We ran r²SCAN on Ti5WPd4 (space group P4/mmm) and found that its cell volume is 158.1 Å³ and its number of formula units Z is 1.
We ran r²SCAN on LaRh3Sb2 (space group C2/m) and found that its cell volume is 723.2 Å³ and its number of atoms in the cell is 36.
We ran HSE06 on Ba₂SrLaO₄ (space group No. 12) and found that its cell volume (16 atoms) is 300.9 Å³ and its volume per atom is 18.80 Å³.
We ran PBEsol+U on ordered Zn₀.₇₅Hg₀.₂₅S₀.₇₅Se₀.₂₅ (space group No. 38) and found that its cell volume is 337.5 Å³ and its number of atoms in the cell is 16.
When kosmochlor (NaCrSi₂O₆) is calculated with r2SCAN+U, the cell volume (Z = 4) is 420.4 Å³.
We ran PBEsol on Hf2Co3Ni4 (space group C2/m) and found that its cell volume is 219.5 Å³ and its number of atoms in the cell is 18.
We ran r2SCAN+rVV10 on TlScS₂ (space group No. 194) and found that its cell volume (Z = 2) is 184.4 Å³ and its volume per atom is 23.05 Å³.
We ran HSEsol on Ag₈CuMg₁₅Ga₇SnS₃₂ (space group No. 1) and found that its cell volume is 1386 Å³ and its number of atoms in the cell is 64.
We ran r2SCAN+U on monoclinic CuO (space group C2/c) and found that its cell volume is 84.88 Å³ and its number of atoms in the cell is 8.
When CdZr₃C₂ (space group No. 194) is calculated with SOGGA, the cell volume (12 atoms) is 193.0 Å³.
When Pd (space group Fm-3m) is calculated with r²SCAN, the cell volume (4 atoms) is 59.75 Å³.
We ran rev-vdW-DF2 on ordered InTe₀.₅Se₀.₅ (space group No. 156) and found that its cell volume is 263.0 Å³ and its number of atoms in the cell is 8.